Within r²SCAN+rVV10 with HSE06 band edges, Cr_As in orthorhombic As2O6S (P21212) is found to have a (2+/+) charge transition level below the CBM of 5.48 eV, a (+/0) charge transition level above the VBM of 0.97 eV, a (+/0) charge transition level below the CBM of 4.82 eV, a (0/-) charge transition level above the VBM of 3.50 eV and a (0/-) charge transition level below the CBM of 2.29 eV.
La_Ba in monoclinic BaCa5Te6 (barium calcium telluride) (C2/m) was studied in r²SCAN+rVV10 with HSE06 band edges (remark: further charges may be stable), where its (+/0) charge transition level below the CBM equals 0.04 eV.
N_O in trigonal Al3Ge2O14SbSr3 (P321) (site 6g at 0.16 0.7 0.33) was studied in r²SCAN with HSE06 band edges, where its (3+/2+) charge transition level below the CBM equals 5.29 eV, its (2+/+) charge transition level above the VBM equals 1.23 eV, its (2+/+) charge transition level below the CBM equals 4.24 eV, its (+/0) charge transition level above the VBM equals 1.32 eV and its (+/0) charge transition level below the CBM equals 4.15 eV.
Interstitial Ti in Ti3GeO8 (C222) was studied in r²SCAN with HSE06 band edges (remark: further charges may be stable), where its (4+/3+) charge transition level below the CBM equals 0.82 eV.
O_i in monoclinic Bi6O15P2Zn (C2) was studied in r²SCAN with HSE06 band edges, where its (3+/2+) charge transition level below the CBM equals 3.34 eV, its (2+/+) charge transition level above the VBM equals 0.87 eV, its (2+/+) charge transition level below the CBM equals 3.19 eV, its (+/0) charge transition level above the VBM equals 1.02 eV and its (+/0) charge transition level below the CBM equals 3.04 eV.
Within r²SCAN with HSE06 band edges, W_i in orthorhombic CN4Si2 (Aea2) (remark: further charges may be stable) is found to have a (3+/2+) charge transition level below the CBM of 5.42 eV, a (2+/+) charge transition level above the VBM of 1.09 eV, a (2+/+) charge transition level below the CBM of 4.68 eV, a (+/0) charge transition level above the VBM of 1.92 eV and a (+/0) charge transition level below the CBM of 3.85 eV.
Within r²SCAN with HSE06 band edges, O on F's site in ScF3 (Pm-3m) is found to have a (2+/+) charge transition level below the CBM of 7.87 eV, a (+/0) charge transition level above the VBM of 2.06 eV, a (+/0) charge transition level below the CBM of 6.74 eV, a (0/-) charge transition level above the VBM of 4.15 eV and a (0/-) charge transition level below the CBM of 4.65 eV.
Re_i in monoclinic LiBa2ReN4 (lithium barium rhenium nitride) (P21/m) was studied in r²SCAN with HSE06 band edges, where its (2+/+) charge transition level below the CBM equals 1.17 eV.
Within DD-RSH-CAM, Al_i in cassiterite (O2Sn) (remark: further charges may be stable) is found to have a (3+/2+) charge transition level below the CBM of 0.22 eV, a (2+/+) charge transition level below the CBM of 0.10 eV and a (+/0) charge transition level below the CBM of 0.03 eV.
Within hybrid DFT (HSE06), interstitial O in Zr3SiO8 (I-42m) is found to have a (2+/+) charge transition level below the CBM of 5.62 eV, a (+/0) charge transition level above the VBM of 1.11 eV, a (+/0) charge transition level below the CBM of 4.54 eV, a (0/2-) charge transition level above the VBM of 2.59 eV and a (0/2-) charge transition level below the CBM of 3.07 eV.
H_i in rhombohedral ZnInGaO4 (zinc indium gallium oxide) (R3m) was studied in r²SCAN with HSE06 band edges, where its (+/0) charge transition level below the CBM equals 0.03 eV.
Cl_O in rhombohedral RbLuO2 (rubidium lutetium oxide) (R-3m) was studied in r²SCAN with HSE06 band edges (remark: further charges may be stable), where its (+/0) charge transition level below the CBM equals 0.04 eV.
Within r²SCAN with HSE06 band edges, O_i in cubic spinel In2O4Zn is found to have a (2+/+) charge transition level below the CBM of 2.58 eV, a (+/0) charge transition level above the VBM of 1.40 eV and a (+/0) charge transition level below the CBM of 1.55 eV.
Li on Sn's site in beta-SnS (Cmcm) was studied in r²SCAN+rVV10 with HSE06 band edges (remark: By its imaginary polar vibration the perfect crystal would distort at 0 K, and these numbers are for the undistorted form), where its (0/-) charge transition level below the CBM equals 0.56 eV.
V_Mg in cubic Mg6ZrO8 (magnesium zirconium oxide) (Fm-3m) was studied in hybrid DFT (HSE06) (remark: The perfect crystal gains by a distortion that a defect or a carrier set off in another calculation, so it is probably unstable at 0 K, and these numbers are for the undistorted form), where its (2+/+) charge transition level below the CBM equals 6.02 eV, its (+/-) charge transition level above the VBM equals 0.78 eV, its (+/-) charge transition level below the CBM equals 5.43 eV, its (-/2-) charge transition level above the VBM equals 0.97 eV and its (-/2-) charge transition level below the CBM equals 5.25 eV.
B_i in monoclinic BLi3N2 was studied in r²SCAN with HSE06 band edges (remark: further charges may be stable), where its (3+/+) charge transition level below the CBM equals 2.47 eV, its (+/0) charge transition level below the CBM equals 1.44 eV, its (0/-) charge transition level below the CBM equals 1.42 eV, its (-/2-) charge transition level below the CBM equals 0.44 eV and its (2-/3-) charge transition level below the CBM equals 0.04 eV.
Within r²SCAN with HSE06 band edges, O_i in sillenite Bi12O20Ti (remark: further charges may be stable) is found to have a (2+/0) charge transition level below the CBM of 2.55 eV, a (0/2-) charge transition level above the VBM of 1.46 eV and a (0/2-) charge transition level below the CBM of 2.07 eV.
Interstitial F in orthorhombic BaF2 (Pnma) was studied in hybrid DFT (HSE06), where its (+/0) charge transition level below the CBM equals 8.54 eV, its (0/-) charge transition level above the VBM equals 2.09 eV and its (0/-) charge transition level below the CBM equals 7.03 eV.